First-principles data

Task: estimate the rev-vdW-DF2 result for Sn3VS8 [P3m1, no. 156].
Answer: unit cell volume (12 atoms) 261.2 Å³ and volume per atom 21.77 Å³

Q: What does DFT (PBEsol) give for AgZrHf [P4/mmm, no. 123]?
A: The volume of the conventional unit cell is 121.5 Å³ and the number of atoms in the cell is 6.

Q: What does r2SCAN+rVV10 give for P4O6 [P21/m]?
A: The unit-cell volume is 296.4 Å³, the number of formula units Z is 2 and the volume per atom is 14.82 Å³.

Task: estimate the PET-OMat-S (machine-learned potential) result for Ga2CuPt4La [C2/m, no. 12].
Answer: unit cell volume (Z = 2) 285.1 Å³

Q: What does GFN1-xTB (tight binding) give for NiCo3Si8 [I4/mmm, no. 139]?
A: The conventional cell volume is 333.1 Å³ and the number of formula units Z is 2.

Q: What does DFT (r2SCAN) give for MgPdAu6 [Fm-3m]?
A: The unit cell volume is 546.9 Å³ and the number of formula units Z is 4.

Task: estimate the PET-OMat-S (machine-learned potential) result for NbMnLiO4 [P4322, no. 95] (remark: not the ground state).
Answer: conventional cell volume 336.7 Å³ and number of atoms in the cell 28

Task: estimate the PBE+D3(BJ) result for antimony(III) telluride [Pnma, no. 62].
Answer: unit-cell volume 633.0 Å³ and number of atoms in the cell 20

Q: What does DFT (PBEsol) give for Pb2CaSbBr2Cl [P4/mmm]?
A: The unit cell volume is 231.0 Å³, the number of formula units Z is 1 and the volume per atom is 33.00 Å³.

Task: estimate the DFT (r2SCAN) result for cubic double perovskite OsCaBa2O6.
Answer: unit cell volume (40 atoms) 585.2 Å³

Task: estimate the DFT (PBE) result for GaScN2 [R-3m, no. 166].
Answer: volume of the unit cell (hexagonal axes, 12 atoms) 128.0 Å³

Task: estimate the r2SCANh result for BiIr2Hf2Sb [P-4m2, no. 115].
Answer: conventional cell volume (Z = 1) 126.9 Å³ and volume per atom 21.16 Å³

Task: estimate the MACE-MPA-0 (machine-learned potential) result for Zr4LiC2Bi [P-6m2, no. 187].
Answer: cell volume V 148.1 Å³ and number of formula units Z 1

Q: What does r2SCAN+rVV10 give for VKH2Cl8 [P-1, no. 2]?
A: The cell volume V is 287.2 Å³ and the number of atoms in the cell is 12.

Task: estimate the SCAN+rVV10 result for Sc2S2Se [Immm, no. 71].
Answer: unit-cell volume 225.6 Å³ and number of atoms in the cell 10

Q: What does PET-MAD-S 1.6 (machine-learned potential) give for ZnRu2P [P4/mmm, no. 123]?
A: The unit cell volume (4 atoms) is 50.50 Å³ and the volume per atom is 12.62 Å³.

Task: estimate the DFT (r2SCAN) result for VSc3N4 [Cmmm, no. 65].
Answer: unit-cell volume 170.7 Å³ and number of formula units Z 2

Task: estimate the DFT (r2SCAN) result for CdLiRb2F6 [Fm-3m, no. 225].
Answer: unit-cell volume 591.7 Å³, number of formula units Z 4 and volume per atom 14.79 Å³

Q: What does r2SCAN+rVV10 give for In2ThBr6 [C2/c]?
A: The volume of the unit cell is 1142 Å³ and the number of formula units Z is 4.

Q: What does Stillinger-Weber (force field) give for Zn3Cd4S7 [R3m, no. 160]?
A: The unit cell volume (hexagonal axes, Z = 3) is 945.0 Å³ and the volume per atom is 22.50 Å³.

Task: estimate the HSEsol result for Rh4Zr4Zn3Mg [I4mm, no. 107].
Answer: volume of the conventional unit cell (24 atoms) 389.7 Å³

Task: estimate the DFT (r2SCAN) result for NiCs2As2 [Cmcm, no. 63].
Answer: volume of the conventional unit cell (20 atoms) 647.4 Å³

Q: What does DFT (r2SCAN) give for BiLa3O3 [C2/c, no. 15]?
A: The unit cell volume (Z = 8) is 1390 Å³.

Task: estimate the DFT (PBEsol) result for Co3InPbS2 [R-3m].
Answer: volume of the unit cell (hexagonal axes, 21 atoms) 327.1 Å³

Task: estimate the hybrid DFT (HSE06) result for Mg3CdO4 [Cmmm].
Answer: volume of the conventional unit cell 165.1 Å³ and number of formula units Z 2

Q: What does SevenNet-l3i5 (machine-learned potential) give for BaSe2S [P-421m]?
A: The cell volume is 226.4 Å³ and the number of formula units Z is 2.

Q: What does DFT (r2SCAN) give for AgCu3 [P4/nmm]?
A: The volume of the unit cell is 103.7 Å³ and the number of atoms in the cell is 8.

Q: What does DFT (r2SCAN) give for Mo2NH2 [Fdd2]?
A: The volume of the conventional unit cell (Z = 8) is 329.2 Å³.

Q: What does r2SCAN-L give for Cd5ZnSe3Te3 [Pm, no. 6]?
A: The conventional cell volume is 373.5 Å³ and the number of formula units Z is 1.

Task: estimate the DFT (r2SCAN) result for LiSrSb [P63/mmc].
Answer: volume of the unit cell (Z = 2) 169.1 Å³

Q: What does DFT (r2SCAN) give for Y3ScGe4 [Cm]?
A: The cell volume V (16 atoms) is 350.0 Å³.

Task: estimate the r2SCAN+rVV10 result for BiLa2SbTe2 [P-4m2, no. 115].
Answer: cell volume V (Z = 1) 191.2 Å³